Within r²SCAN, YMg₃Zn in P2₁/m is found to have a formation energy of -0.15 eV per atom. Ni₃S in C2 was studied in r²SCAN, where its formation energy equals -0.15 eV per atom. Within r²SCAN, Hf₄N₃ in I4/mmm is found to have a formation energy of -1.62 eV per atom. When KPO3 (monoclinic, P21/c) is measured, the formation enthalpy is -1246 kJ/mol. KPO₃ (potassium metaphosphate) in Pnma was studied in r²SCAN, where its formation energy equals -2.44 eV per atom. Within r²SCAN, LiSeH in Ama2 is found to have a formation energy of -0.74 eV per atom. CoGeS in Pbca was studied in r²SCAN, where its formation energy equals -0.31 eV per atom. Within r2SCAN+rVV10, a disordered solid solution of Ba₀.₅Sr₀.₅S₃ in P-42₁m is found to have a formation energy of -1.27 eV per atom. HfPdGa2 in P4/mmm was studied in r²SCAN, where its formation energy equals -0.57 eV per atom. Within vdW-DF-cx, VCr₃ in Fm-3m (remark: doubtful: it includes the strain energy of another functional's geometry) is found to have a formation energy of -0.07 eV per atom. Cr2GeVTe6 in R3 was studied in r2SCAN+rVV10, where its formation energy equals -0.31 eV per atom. Within r2SCAN+rVV10, CsAgS4 in P212121 is found to have a formation energy of -0.49 eV per atom. Within HSE, BeCd₅O₆ in P3m1 is found to have a formation energy of -1.15 eV per atom.